Calculated properties

compound; symmetry; method; nearest neighbours (Hf–Au) [Å]
Au3Hf5; #123; r²SCAN; 2.93